formula & space group & case & method & remark & result \\
\hline
TiSe2 & P63mc & -3% biaxial strain in the (0001) plane, other dimensions held & PBEsol+DMFT & - & electronic heat capacity coefficient γ 2.838 mJ/(mol K²) \\
Nb14VPt & P4/mmm & - & r2SCAN & - & energy above hull 9 meV/atom; cohesive energy 6.40 eV/atom; states at Fermi level 0.89 per eV per atom; unenhanced Sommerfeld coefficient 33.4 mJ/(mol K²); density 9.17 g/cm³; formation energy with spin-orbit coupling -0.124 eV/atom \\
Zr20Sn13 & P2/m & - & r2SCAN & - & energy above hull 3 meV/atom; cohesive energy 5.37 eV/atom; states at Fermi level 0.53 per eV per atom; unenhanced Sommerfeld coefficient 41.2 mJ/(mol K²); density 7.45 g/cm³; formation energy with spin-orbit coupling -0.637 eV/atom \\
Si34Zr5.1O26.2N34.7 glass & - & - & r²SCAN+rVV10 & a learned potential made the glass & vibrational entropy at 300 K 1.46 k_B per atom; zero-point energy 104 meV/atom \\
tetragonal AgBi4F13 (silver bismuth fluoride) & I-4 & - & r2SCAN & - & isochoric heat capacity (50 K) 112 J/(mol K); isochoric heat capacity (100 K) 236 J/(mol K); isochoric heat capacity (200 K) 362 J/(mol K); isochoric heat capacity (298 K) 405 J/(mol K); isochoric heat capacity (600 K) 437 J/(mol K); isochoric heat capacity (1000 K) 445 J/(mol K) \\
orthorhombic Sr4FeRuO8 (strontium iron ruthenium oxide) & Cmmm & - & r²SCAN+U & - & isochoric heat capacity (50 K) 56 J/(mol K); isochoric heat capacity (100 K) 144 J/(mol K); isochoric heat capacity (200 K) 245 J/(mol K); isochoric heat capacity (298 K) 290 J/(mol K); isochoric heat capacity (600 K) 332 J/(mol K); isochoric heat capacity (1000 K) 343 J/(mol K) \\
trigonal TiVMo2N4 (titanium vanadium molybdenum nitride) & P3m1 & - & PBEsol+DMFT & - & electronic heat capacity coefficient γ 16.464 mJ/(mol K²) \\
hexagonal CaRhP (calcium rhodium phosphide) & P63/mmc & same cell size and shape as CaAuP & PBEsol+DMFT & - & electronic heat capacity coefficient γ 5.565 mJ/(mol K²) \\
cubic PdSbAs & P213 & - & r²SCAN+rVV10, harmonic & - & top of the phonon spectrum by r2SCAN 234 cm⁻¹; vibrational entropy at 298 K by r2SCAN 102.6 J/(mol K); most imaginary phonon (negative, or 0 if there is none) by r2SCAN 0 cm⁻¹; root-mean-square displacement of Sb along one axis at 0 K by r2SCAN 0.0346 Å; mean frequency of Sb's vibrations by r2SCAN 138 cm⁻¹; mean force constant of Sb by r2SCAN 157 N/m \\
rhombohedral BaCu2Ga intermetallic & R-3m & - & r2SCAN & - & energy above hull 5 meV/atom; cohesive energy 3.42 eV/atom; states at Fermi level 0.45 per eV per atom; unenhanced Sommerfeld coefficient 4.20 mJ/(mol K²); density 6.17 g/cm³ \\
monoclinic Pd2CrTe6 (palladium chromium telluride) & C2/m & - & r²SCAN+rVV10 & - & energy above hull 48 meV/atom; cohesive energy 3.39 eV/atom; states at Fermi level 0.32 per eV per atom; unenhanced Sommerfeld coefficient 6.84 mJ/(mol K²); density 7.08 g/cm³; formation energy with spin-orbit coupling -0.316 eV/atom \\
rhombohedral NbMoCN & R3m & under 5 GPa & PBEsol+DMFT & - & electronic heat capacity coefficient γ 3.796 mJ/(mol K²) \\
Hf3Zn3N & Fd-3m & - & r2SCAN & - & vibrational entropy (50 K) 21.0 J/(mol K); vibrational entropy (100 K) 77.0 J/(mol K); vibrational entropy (200 K) 165.9 J/(mol K); vibrational entropy (298 K) 226.8 J/(mol K); vibrational entropy (600 K) 343.0 J/(mol K); vibrational entropy (1000 K) 430.5 J/(mol K) \\
GeSiTeSe glass (atomic ratio Ge:Si:Te:Se = 25:6:41:28) & - & - & r²SCAN+rVV10 & a learned potential made the glass & vibrational entropy at 300 K 5.18 k_B per atom; zero-point energy 25.5 meV/atom \\
monoclinic Ni5Pt4 intermetallic & C2/m & - & r2SCAN & - & energy above hull 31 meV/atom; cohesive energy 5.20 eV/atom; states at Fermi level 1.05 per eV per atom; unenhanced Sommerfeld coefficient 22.14 mJ/(mol K²); density 15.35 g/cm³; formation energy with spin-orbit coupling -0.087 eV/atom \\
YMgZn17 & R3m & - & r2SCAN & - & energy above hull 22 meV/atom; cohesive energy 1.78 eV/atom; states at Fermi level 0.22 per eV per atom; unenhanced Sommerfeld coefficient 9.9 mJ/(mol K²); density 6.97 g/cm³ \\